First-principles data

Q: What does DFT (r2SCAN) give for La8RuRh2 in C2/m, No. 12?
A: The 5d-projected local density of states at the Fermi level per eV per lanthanum atom is 1.01, the 4f-projected local density of states at the Fermi level per eV per lanthanum atom is 0.094, the 4d-projected local density of states at the Fermi level per eV per ruthenium atom is 0.24 and the 4d-projected local density of states at the Fermi level per eV per rhodium atom is 0.15.

Q: What does DFT (r2SCAN) give for ZrTaSi in Pnma, No. 62?
A: The 4d-projected local density of states at the Fermi level per eV per zirconium atom is 0.61, the 5d-projected local density of states at the Fermi level per eV per tantalum atom is 0.73 and the 3p-projected local density of states at the Fermi level per eV per silicon atom is 0.13.

Task: estimate the DFT (r2SCAN) result for TaV2Sb in P42/mmc, No. 131.
Answer: 5d-projected local density of states at the Fermi level per eV per tantalum atom 0.28, 3d-projected local density of states at the Fermi level per eV per vanadium atom 0.50, 5s-projected local density of states at the Fermi level per eV per antimony atom 0.002 and 5p-projected local density of states at the Fermi level per eV per antimony atom 0.028

Task: estimate the DFT (r2SCAN) result for ScNbRu2 in P4/mmm, No. 123.
Answer: 3d-projected local density of states at the Fermi level per eV per scandium atom 0.16, 4d-projected local density of states at the Fermi level per eV per niobium atom 0.29 and 4d-projected local density of states at the Fermi level per eV per ruthenium atom 0.18

Task: estimate the DFT (r2SCAN) result for Ca4Pd2AgAu in R-3m, No. 166.
Answer: 3d-projected local density of states at the Fermi level per eV per calcium atom 0.49, 4d-projected local density of states at the Fermi level per eV per palladium atom 0.082, 4d-projected local density of states at the Fermi level per eV per silver atom 0.021 and 5d-projected local density of states at the Fermi level per eV per gold atom 0.029

Q: What does DFT (r2SCAN) give for Mg5Pd2Sn2 in Cmce?
A: The 4d-projected local density of states at the Fermi level per eV per palladium atom is 0.18, the 5s-projected local density of states at the Fermi level per eV per tin atom is 0.072 and the 5p-projected local density of states at the Fermi level per eV per tin atom is 0.51.

Task: estimate the DFT (r2SCAN) result for ZrInAl in I41/amd, No. 141.
Answer: 4d-projected local density of states at the Fermi level per eV per zirconium atom 0.52, 5s-projected local density of states at the Fermi level per eV per indium atom 0.007, 5p-projected local density of states at the Fermi level per eV per indium atom 0.087 and 3p-projected local density of states at the Fermi level per eV per aluminum atom 0.10

Task: estimate the DFT (r2SCAN) result for Y5Pt2Au in I4/mcm, No. 140.
Answer: 4d-projected local density of states at the Fermi level per eV per yttrium atom 1.02, 5d-projected local density of states at the Fermi level per eV per platinum atom 0.13 and 5d-projected local density of states at the Fermi level per eV per gold atom 0.089

Q: What does DFT (r2SCAN) give for ScPd5B in P4/mmm?
A: The 3d-projected local density of states at the Fermi level per eV per scandium atom is 0.44, the 4d-projected local density of states at the Fermi level per eV per palladium atom is 0.26 and the 2p-projected local density of states at the Fermi level per eV per boron atom is 0.25.

Task: estimate the DFT (r2SCAN) result for Y2Ir3AuGe4 in P-4m2.
Answer: 4d-projected local density of states at the Fermi level per eV per yttrium atom 0.56, 5d-projected local density of states at the Fermi level per eV per iridium atom 0.53, 5d-projected local density of states at the Fermi level per eV per gold atom 0.21, 4s-projected local density of states at the Fermi level per eV per germanium atom 0.023 and 4p-projected local density of states at the Fermi level per eV per germanium atom 0.29

Q: What does DFT (r2SCAN) give for TiPt6In in P4/mmm?
A: The 3d-projected local density of states at the Fermi level per eV per titanium atom is 0.30, the 5d-projected local density of states at the Fermi level per eV per platinum atom is 0.57, the 5s-projected local density of states at the Fermi level per eV per indium atom is 0.033 and the 5p-projected local density of states at the Fermi level per eV per indium atom is 0.12.

Task: estimate the DFT (r2SCAN) result for LaMgNiSi2 in I-4m2, No. 119.
Answer: 5d-projected local density of states at the Fermi level per eV per lanthanum atom 0.42, 4f-projected local density of states at the Fermi level per eV per lanthanum atom 0.060, 3d-projected local density of states at the Fermi level per eV per nickel atom 0.40 and 3p-projected local density of states at the Fermi level per eV per silicon atom 0.23

Q: What does r2SCAN+rVV10 give for ordered YSb0.2As0.8 in I4/m, No. 87?
A: The 4d-projected local density of states at the Fermi level per eV per yttrium atom is 0.095, the 5s-projected local density of states at the Fermi level per eV per antimony atom is 0.00, the 5p-projected local density of states at the Fermi level per eV per antimony atom is 0.10, the 4s-projected local density of states at the Fermi level per eV per arsenic atom is 0.00 and the 4p-projected local density of states at the Fermi level per eV per arsenic atom is 0.071.

Task: estimate the DFT (r2SCAN) result for Ru2AlAs in P4/mmm.
Answer: 4d-projected local density of states at the Fermi level per eV per ruthenium atom 0.29, 3p-projected local density of states at the Fermi level per eV per aluminum atom 0.056, 4s-projected local density of states at the Fermi level per eV per arsenic atom 0.10 and 4p-projected local density of states at the Fermi level per eV per arsenic atom 0.094

Task: estimate the r2SCAN+rVV10 result for Y4AsTeSe2 in P2/m, No. 10.
Answer: 4d-projected local density of states at the Fermi level per eV per yttrium atom 0.65, 4s-projected local density of states at the Fermi level per eV per arsenic atom 0.005, 4p-projected local density of states at the Fermi level per eV per arsenic atom 0.065, 5s-projected local density of states at the Fermi level per eV per tellurium atom 0.003, 5p-projected local density of states at the Fermi level per eV per tellurium atom 0.081 and 4p-projected local density of states at the Fermi level per eV per selenium atom 0.061

Q: What does DFT (r2SCAN) give for Ba3PtIn in C2/m, No. 12?
A: The 5d-projected local density of states at the Fermi level per eV per barium atom is 0.63, the 5d-projected local density of states at the Fermi level per eV per platinum atom is 0.061, the 5s-projected local density of states at the Fermi level per eV per indium atom is 0.064 and the 5p-projected local density of states at the Fermi level per eV per indium atom is 0.81.

Q: What does DFT (r2SCAN) give for Ca2CoPt3Ge4 in P-4m2, No. 115?
A: The 3d-projected local density of states at the Fermi level per eV per calcium atom is 0.32, the 3d-projected local density of states at the Fermi level per eV per cobalt atom is 0.70, the 5d-projected local density of states at the Fermi level per eV per platinum atom is 0.25, the 4s-projected local density of states at the Fermi level per eV per germanium atom is 0.050 and the 4p-projected local density of states at the Fermi level per eV per germanium atom is 0.36.

Q: What does DFT (r2SCAN) give for Ba2NiPd3Sn4 in P-4m2, No. 115?
A: The 5d-projected local density of states at the Fermi level per eV per barium atom is 0.55, the 3d-projected local density of states at the Fermi level per eV per nickel atom is 0.77, the 4d-projected local density of states at the Fermi level per eV per palladium atom is 0.25, the 5s-projected local density of states at the Fermi level per eV per tin atom is 0.053 and the 5p-projected local density of states at the Fermi level per eV per tin atom is 0.64.

Task: estimate the DFT (r2SCAN) result for Mg3Zr5 in Pmm2, No. 25.
Answer: 4d-projected local density of states at the Fermi level per eV per zirconium atom 0.98

Q: What does DFT (r2SCAN) give for TaNi5Cu2 in I4/mmm, No. 139?
A: The 5d-projected local density of states at the Fermi level per eV per tantalum atom is 0.43, the 3d-projected local density of states at the Fermi level per eV per nickel atom is 0.45 and the 3d-projected local density of states at the Fermi level per eV per copper atom is 0.20.

Q: What does DFT (r2SCAN) give for VRh4Zn2Sn in P4/mmm, No. 123?
A: The 3d-projected local density of states at the Fermi level per eV per vanadium atom is 0.75, the 4d-projected local density of states at the Fermi level per eV per rhodium atom is 0.26, the 3d-projected local density of states at the Fermi level per eV per zinc atom is 0.004, the 5s-projected local density of states at the Fermi level per eV per tin atom is 0.011 and the 5p-projected local density of states at the Fermi level per eV per tin atom is 0.092.

Task: estimate the DFT (r2SCAN) result for Sr2Mg3Pd2 in C2/m.
Answer: 4d-projected local density of states at the Fermi level per eV per strontium atom 0.74 and 4d-projected local density of states at the Fermi level per eV per palladium atom 0.12

Q: What does DFT (r2SCAN) give for Sc2Ni2Sn3 in Cmcm, No. 63?
A: The 3d-projected local density of states at the Fermi level per eV per scandium atom is 0.68, the 3d-projected local density of states at the Fermi level per eV per nickel atom is 0.49, the 5s-projected local density of states at the Fermi level per eV per tin atom is 0.023 and the 5p-projected local density of states at the Fermi level per eV per tin atom is 0.29.

Task: estimate the DFT (r2SCAN) result for Sc5Sn2Sb in I4/mcm, No. 140.
Answer: 3d-projected local density of states at the Fermi level per eV per scandium atom 1.07, 5s-projected local density of states at the Fermi level per eV per tin atom 0.008, 5p-projected local density of states at the Fermi level per eV per tin atom 0.21, 5s-projected local density of states at the Fermi level per eV per antimony atom 0.005 and 5p-projected local density of states at the Fermi level per eV per antimony atom 0.049